Simulation summary

## NiAg7Au4In4 [P-43m]
r²SCAN results
volume of the conventional unit cell (Z = 1): 287.3 Å³
volume per atom: 17.96 Å³

## NiK₂Cs₂O₄ [Cm]
PBEsol results
cell volume: 368.0 Å³
number of atoms in the cell: 18

## CuPt-type AlInP₂
PBE results
unit cell volume (hexagonal axes): 282.2 Å³
number of formula units Z: 3

## InZnAsTe [R3m]
PET-OMat-S (machine-learned potential) results
unit cell volume (hexagonal axes): 356.2 Å³
number of formula units Z: 3

## IrY₂Ge [P2₁/m]
r²SCAN results
volume of the conventional unit cell (8 atoms): 179.4 Å³

## SiGeC₂ [P4/mmm]
MACE-MPA-0 (machine-learned potential) results
unit cell volume: 39.30 Å³
number of formula units Z: 1

## AgBaGe₃ [Fmm2]
PBEsol results
volume of the unit cell (Z = 4): 444.7 Å³

## GaInN₂ [I4̄2d]
MS1 results
unit cell volume (16 atoms): 214.9 Å³
volume per atom: 13.43 Å³